Calculated properties

According to GGA-PBE, UPd2Ge2 [I4/mmm] has a magnetization M of 0.00 μB/atom.

At the r2SCAN+rVV10 level, Cs4UO5 [I4] shows a magnetization M of 0.00 μB/atom.